Simulation summary

Formula & Symmetry & System & Theory & Remark & Result & lab value \\
\hline
2H-NbSe2 & P6_3/mmc & palladium on the niobium site, 1/8 substitution & r²SCAN & doubtful: the cells may differ in a second way, such as a distortion that only some of them made, so their differences needn't come from the stated change & density of states within about 0.4 eV of the Fermi level 0.460 states/eV per atom & - \\
zirconium titanium platinum silicide (ZrTiPt2Si2) & P-4m2 & - & LAK & - & volume 18 Å³/atom & - \\
B-Nb2O5 & C2/c & neutral Nb vacancy, Nb-rich & r²SCAN & - & unrelaxed formation energy 19.13 eV; change of net moment 1 μB & - \\
Si3As4 & P-43m & - & r²SCAN & - & highest phonon frequency 436 cm-1; highest longitudinal phonon frequency at gamma 436 cm-1; mean phonon frequency 233 cm-1; Debye temperature of the mean phonon frequency 448 K; widest phonon gap 95 cm-1; zero point energy 43.4 meV/atom & - \\
Sr3In4Bi4 & Immm & - & r²SCAN+rVV10 & - & states at Fermi level with spin-orbit coupling 0.29 per eV per atom & - \\
rhodium aluminum germanide (RhAl4Ge) & I4_1/amd & - & r²SCAN & - & plasma frequency 4.98 eV; rms Fermi velocity 8.20 ×10⁵ m/s; resistivity times mean free path 17.5 ×10⁻¹⁶ Ω m²; lowest plasma frequency 4.89 eV; highest plasma frequency 5.15 eV; resistivity times mean free path along best axis 17.1 ×10⁻¹⁶ Ω m² & - \\
zinc-blende GaSb & F-43m & (100) surface & r²SCAN+rVV10 & - & surface energy 0.9 J/m2 & - \\
Ga2Sc6CO & P4/mmm & - & r²SCAN & - & mean Bader charge (Sc) 1.45 e; mean Bader charge (Ga) -2.34 e; mean Bader charge (C) -2.41 e; mean Bader charge (O) -1.60 e & - \\
Sn(PO4)(OH)·H2O & P2_1/c & - & r²SCAN & - & energy of formation -1.6 eV/atom & - \\
potassium sodium tin fluoride (KNaSnF6) & Pna2_1 & - & r²SCAN & - & electron mass (along a) 0.70 m_e; electron mass (along b) 0.74 m_e; electron mass (along c) 0.75 m_e & - \\
MgZnSe2 & Pmn21 & - & WC & - & volume 25 Å³/atom & - \\
columbite-type V2ZnO6 & - & - & r²SCAN & - & rms displacement along one axis at 298 K (Zn) 0.084 Å; rms displacement along one axis at 298 K (V) 0.065 Å; rms displacement along one axis at 298 K (O) 0.079 Å & - \\
gadolinium boride (GdB12) & Fm-3m & (1 1 1) face, 3 B termination above Gd & r²SCAN & - & work function 4.6 eV & - \\
chalcopyrite GaAgSe2 & - & self-trapped hole (STH) & r²SCAN+rVV10 & no self-trapped carrier was found & trapping energy 0.00 eV & - \\
FeBa2SbO6 & Fm-3m & - & HSE & not the ground state; without LO-TO splitting & top optical phonon 739 cm-1 & - \\
K2InPuCl8 & P2/m & - & r²SCAN+rVV10 & - & electron mass (along b) 28 m_e & - \\
Ti3Co2Al3 & P-62m & (10-10) surface, 5.8 Å film & TM & - & work function 4.2 eV & - \\
Tl2Cu2GeTe4 & Fmm2 & - & r²SCAN+rVV10 & - & band centre from the Fermi level (filled shells, Ge 4s) -9.54 eV; electrons per atom (filled shells, Ge 4p) 2.5; electrons per atom (filled shells, Te 5s) 1.8; band centre from the Fermi level (filled shells, Te 5s) -11.43 eV; electrons per atom (filled shells, Te 5p) 4.4; band centre from the Fermi level (filled shells, Te 5p) -2.96 eV & - \\
cesium tungsten fluoride (Cs2WF6) & P-3m1 & - & HSE & - & sizes of the largest moments within atomic spheres (W) 0.95 μB & - \\
Se2O2F2 & C2 & - & r²SCAN & - & refractive indices for light polarised (at θ = 8° from z and φ = 180° from x) 1.838; refractive indices for light polarised (along b) 1.893; refractive indices for light polarised (at θ = 82° from z and φ = 0° from x) 2.280 & - \\
Ba2PdS & R-3m & - & r²SCAN & - & bulk modulus 37 GPa & - \\
β-MoSi2 & - & antimony on the silicon site, Δμ at the growth limit of lowest defect ΔH_f & r²SCAN with HSE06 band edges & further charges may be stable & formation energy with Fermi level at valence band top (charge +1) 2.24 eV; formation energy with Fermi level at valence band top (charge 0) 2.78 eV & - \\
tetragonal InAgS2 & - & - & r²SCAN & - & refractive indices for light polarised (across c) 2.578; refractive indices for light polarised (along c) 2.571 & refractive index 2.5 (chalcopyrite) \\
lutetium manganese silicide (LuMnSi) & Pnma & - & r²SCAN & - & plasma frequency 2.09 eV; rms Fermi velocity 2.12 ×10⁵ m/s; resistivity times mean free path 25.1 ×10⁻¹⁶ Ω m²; lowest plasma frequency 1.89 eV; highest plasma frequency 2.39 eV; resistivity times mean free path along best axis 18.6 ×10⁻¹⁶ Ω m² & - \\